Calculated properties

With HSE06+D3, we obtain for triclinic Ge$_2$As$_2$S$_6$ClF [P$\bar{1}$, no. 2] a cell volume (Z = 2) of 577.0 Å³ and a volume per atom of 24.04 Å³.
Calculations on Y4PtTe2Se [P2/m] with r2SCAN+rVV10 yield a unit-cell volume (8 atoms) of 215.0 Å³ and a volume per atom of 26.88 Å³.
With DFT-PBEsol, we obtain for MoVSn2S8 [C2/m] a unit cell volume (24 atoms) of 514.5 Å³.
With BLYP, we obtain for orthorhombic CaIrPd [Imma, no. 74] a volume of the unit cell (Z = 4) of 234.2 Å³.
With revTPSS, we obtain for Cu3TaS4 [P-43m] a cell volume V of 148.9 Å³, a number of atoms in the cell of 8 and a volume per atom of 18.61 Å³.
Calculations on monoclinic hafnium(IV) carbonate (Hf(CO$_3$)$_2$) [P2$_1$/c, no. 14] with r2SCAN+rVV10 yield a cell volume (36 atoms) of 440.3 Å³ and a volume per atom of 12.23 Å³.
Calculations on orthorhombic La$_3$O$_2$N [Pnma, no. 62] with DFT (r2SCAN) yield a volume of the conventional unit cell of 421.0 Å³ and a number of formula units Z of 4.
With DFT (r2SCAN), we obtain for tetragonal CoPt$_4$Zn$_5$ [P4/m, no. 83] a unit cell volume of 137.5 Å³, a number of atoms in the cell of 10 and a volume per atom of 13.75 Å³.
With DFT (r2SCAN), we obtain for rhombohedral K$_4$IrO$_6$ [R$\bar{3}$c, no. 167] a unit cell volume (hexagonal axes) of 1118 Å³, a number of formula units Z of 6 and a volume per atom of 16.94 Å³.
Calculations on orthorhombic zinc metasilicate (ZnSiO$_3$) [Ibam, no. 72] with DFT-PBEsol yield a volume of the conventional unit cell (Z = 8) of 565.9 Å³.
With PET-MAD-S 1.6 (machine-learned potential), we obtain for CaTlSbI4Br2 [C2] a conventional cell volume (18 atoms) of 774.3 Å³.
With DFT-PBEsol, we obtain for hexagonal BaTiAs$_2$ [P6$_3$/mmc, no. 194] a unit-cell volume (8 atoms) of 190.1 Å³.
With PBE0, we obtain for rhombohedral BaZn(CO$_3$)$_2$ [R$\bar{3}$c, no. 167] a volume of the unit cell (hexagonal axes) of 753.0 Å³ and a number of formula units Z of 6.
With vdW-DF-cx, we obtain for trigonal MnP$_2$Se$_2$ [P$\bar{3}$m1, no. 164] a unit cell volume of 98.15 Å³ and a number of formula units Z of 1.
Calculations on TlSc2AsS2 [P-3m1] with DFT (r2SCAN) yield a conventional cell volume (Z = 1) of 134.8 Å³.
With DFT (r2SCAN), we obtain for orthorhombic ordered Hf$_{0.25}$Zr$_{0.25}$Ti$_{0.5}$O$_2$ [C222, no. 21] a cell volume V of 306.7 Å³ and a number of atoms in the cell of 24.
Calculations on trigonal ordered In$_{0.5}$Ga$_{0.5}$P$_{0.5}$As$_{0.5}$ [P3m1, no. 156] with MACE-MPA-0 (machine-learned potential) yield a conventional cell volume (4 atoms) of 101.3 Å³ and a volume per atom of 25.33 Å³.
Calculations on tetragonal BaLa$_2$Mn$_6$Si$_6$ [I4/mmm, no. 139] with DFT (r2SCAN) yield a volume of the conventional unit cell (30 atoms) of 585.0 Å³.
Calculations on NiMn2F6 [R3] with r2SCAN+U yield a unit cell volume (hexagonal axes, 27 atoms) of 358.3 Å³.
Calculations on monoclinic ordered Sn$_{0.25}$Ge$_{0.375}$Si$_{0.375}$ [Cm, no. 8] with MACE-MPA-0 (machine-learned potential) yield a unit cell volume (16 atoms) of 397.1 Å³.
With hybrid DFT (HSE06), we obtain for tetragonal Ba$_3$Sc$_2$O$_6$ [I4/mmm, no. 139] a volume of the conventional unit cell of 366.7 Å³ and a number of formula units Z of 2.
With DFT (r2SCAN), we obtain for tetragonal La$_5$Ag$_4$Cu [P4/mmm, no. 123] a unit cell volume (10 atoms) of 270.1 Å³.
With PBE+D3(BJ), we obtain for rhombohedral PtNiSe$_2$ [R3m, no. 160] a unit cell volume (hexagonal axes) of 211.9 Å³, a number of atoms in the cell of 12 and a volume per atom of 17.66 Å³.
Calculations on Ta3VGa4 [Cm] with DFT (r2SCAN) yield a unit cell volume of 252.0 Å³ and a number of formula units Z of 2.